First-principles data

Within HSE06 hybrid DFT, interstitial silver in Al28.57Mg14.29O57.14 glass (average over sites) (remark: this method missed its lab check; a learned potential made the glass; only 1 of 6 sites gave a value) is found to have a vertical level above valence band (charge +1 to 0) of 4.38 eV and a vertical level below conduction band (charge +1 to 0) of 0.63 eV.
Within HSE06 hybrid DFT, a niobium-on-tantalum substitution in O71.43Ta28.57 glass (average over sites) (remark: this method missed its lab check; a learned potential made the glass) is found to have a vertical level above valence band (charge +1 to 0) of 2.65 eV, a vertical level below conduction band (charge +1 to 0) of 2.24 eV, a vertical level above valence band (charge -1 to 0) of 3.17 eV, a vertical level below conduction band (charge -1 to 0) of 1.72 eV, a vertical level above valence band (charge -2 to -1) of 3.98 eV and a vertical level below conduction band (charge -2 to -1) of 0.91 eV.
Interstitial calcium in Al25Hf12.5O62.5 glass (average over sites) was studied in HSE06 hybrid DFT (remark: this method missed its lab check; a learned potential made the glass; only 2 of 6 sites gave a value), where its vertical level above valence band (charge 0 to +1) equals 2.92 eV and its vertical level below conduction band (charge 0 to +1) equals 3.02 eV.